* Ac4N3 [R-3m]: r²SCAN magnetic moment 0.00 μB per formula unit
* monoclinic NaSbO2(OH)2 [P21/c]: r²SCAN+rVV10 total magnetic moment per formula unit 0.00 μB